Simulation summary

Crystal, Space group, Method, Remark, Result
BaPd2In3, "Cmcm, #63", r2SCAN meta-GGA, -, volume of the unit cell (Z = 4) 579.8 Å³
ZrH3(BH4), P63mc, r²SCAN+D4, -, volume of the unit cell (18 atoms) 130.9 Å³
InGaSeTe, "Fmmm, #69", MACE-MPA-0 (machine-learned potential), -, volume of the conventional unit cell (32 atoms) 946.2 Å³
RaTe3, "P-421m, #113", PET-MAD-S 1.6 (machine-learned potential), doubtful: it relaxed to a cell whose proportions differ from the given one's by over 8%, cell volume V (8 atoms) 310.6 Å³
Ta2P, "I4/mcm, #140", r2SCAN meta-GGA, -, unit cell volume 185.3 Å³; number of atoms in the cell 12; volume per atom 15.44 Å³
CdZrSeO6, P312, B1WC, -, unit cell volume (9 atoms) 109.5 Å³; volume per atom 12.17 Å³
C15 TaCo2, Fd-3m, DFT (PBEsol), -, unit cell volume 292.5 Å³; number of formula units Z 8
Y3ThO6, P21/m, r2SCAN meta-GGA, -, cell volume V 284.8 Å³; number of atoms in the cell 20
TiSn2S6, "C2/m, #12", HSE06+D3(BJ), -, unit cell volume (18 atoms) 373.0 Å³
CuAl2S3Br, "Cm, #8", PET-MAD-S 1.6 (machine-learned potential), -, unit cell volume 299.6 Å³; number of formula units Z 2; volume per atom 21.40 Å³
TiPd2Cu2, "C2/m, #12", r2SCAN meta-GGA, -, conventional cell volume 136.5 Å³; number of atoms in the cell 10; volume per atom 13.65 Å³
rock salt InP, -, PET-OMAD-S (machine-learned potential), -, unit cell volume (Z = 4) 162.9 Å³
Bi2O2Se, "I4/mmm, #139", PBE+D3, -, unit cell volume (10 atoms) 184.5 Å³; volume per atom 18.45 Å³
CdHg6S7, "R3m, #160", SevenNet-0 (machine-learned potential), -, unit-cell volume (hexagonal axes) 1135 Å³; number of atoms in the cell 42
CaPtH4, Immm, AM05, -, cell volume V 126.0 Å³; number of atoms in the cell 12
Ba2Ir2Sn, "C2/c, #15", r2SCAN meta-GGA, -, unit cell volume (20 atoms) 541.0 Å³; volume per atom 27.05 Å³
NiPd3Si4, "I4mm, #107", r2SCAN meta-GGA, -, unit cell volume (16 atoms) 216.8 Å³
Fe(SeO4)Cl, "P4/nmm, #129", r²SCAN+U, -, conventional cell volume 208.0 Å³; number of atoms in the cell 14
ordered Sn0.5Si0.5O2, "P63, #173", MACE-MPA-0 (machine-learned potential), -, cell volume 237.1 Å³; number of atoms in the cell 12; volume per atom 19.76 Å³
B2 FeCo, "Pm-3m, #221", DFT (PBEsol), -, volume of the conventional unit cell (2 atoms) 22.10 Å³
Dy2InGe2, "P4/mbm, #127", r2SCAN meta-GGA, -, unit-cell volume (Z = 2) 225.1 Å³
FeAuSb4, "P2/m, #10", DFT (PBEsol), -, cell volume (Z = 1) 134.6 Å³
Zn4SeS3, P-43m, DFT (PBE), -, unit cell volume 167.4 Å³; number of formula units Z 1
Na2ZnGe2S6, Cc, B3LYP, it relaxed far from the starting structure, volume of the conventional unit cell (44 atoms) 1112 Å³
Pt4Cu3AgPb8, "P-3m1, #164", DFT (PBEsol), -, unit cell volume (16 atoms) 347.6 Å³; volume per atom 21.73 Å³
Ca4Ni3Ge12, "P4mm, #99", r2SCAN meta-GGA, -, conventional cell volume (19 atoms) 357.4 Å³
Ga5AlAs6, "P3m1, #156", GFN1-xTB (tight binding), -, unit cell volume 283.7 Å³; number of formula units Z 1
CaCu6Ge2, "P4/mmm, #123", r2SCAN meta-GGA, -, unit cell volume (9 atoms) 132.5 Å³
VSn, "P213, #198", PET-OMAD-S (machine-learned potential), -, unit cell volume 138.3 Å³; number of formula units Z 4; volume per atom 17.29 Å³
ScBeC, P4/nmm, r2SCAN meta-GGA, -, unit-cell volume (6 atoms) 68.04 Å³
Ti4BN2, Cmcm, r2SCAN meta-GGA, -, unit cell volume 308.0 Å³; number of atoms in the cell 28; volume per atom 11.00 Å³
AlB2-type YB2, -, WC, -, cell volume (Z = 1) 35.64 Å³